DFT results

We ran DFT-r2SCAN on Al4Bi3Sb (space group I4mm) (remark: doubtful: it relaxed to a cell whose proportions differ from the given one's by over 8%) and found that its unit cell volume (Z = 2) is 486.6 Å³ and its volume per atom is 30.42 Å³. When Cd2SnGeN4 (space group I-42m) is calculated with r2SCAN+rVV10, the unit cell volume is 225.8 Å³ and the number of atoms in the cell is 16. We ran DFT-PBEsol on Co2CuSn2 (space group Pmma) and found that its unit cell volume (Z = 2) is 148.7 Å³. We ran DFT-PBEsol on CCrNTi (space group Pm) and found that its unit cell volume (Z = 1) is 35.99 Å³. When IrO8Ru3 (space group R-3) is calculated with MACE-MPA-0 (machine-learned potential), the unit cell volume (hexagonal axes) is 362.5 Å³, the number of atoms in the cell is 36 and the volume per atom is 10.07 Å³. When La2O7Sc3 (space group C2/m) is calculated with DFT-r2SCAN, the unit cell volume (Z = 2) is 309.8 Å³ and the volume per atom is 12.91 Å³. When BiInLaSe4Tl (space group P2/m) is calculated with PET-MAD-S 1.6 (machine-learned potential), the unit cell volume is 247.6 Å³ and the number of atoms in the cell is 8. When AsBaNa (space group F-43m) is calculated with PET-OMat-S+D3(BJ) (machine-learned potential), the unit cell volume (Z = 4) is 409.5 Å³.